Simulation summary

According to PBEsol, AuSbSn (F-43m) has a wavenumber of the lowest-lying optical phonon at the Brillouin zone centre (negative if imaginary) of 92.96 cm⁻¹, a mean coefficient of linear thermal expansion at room temperature of 15.31 ppm/°C, a Grüneisen coefficient at a temperature of 300 K of 2.242, a C_p at room temperature of 76.74 J/(mol K) and a S(298.15 K) of 150.36 J/(mol K).

At the PBEsol+DMFT level, TiPt5P (P4/mmm) (+2% biaxial strain in the (001) plane) shows an electronic specific heat coefficient of 12.138 mJ/(mol K²).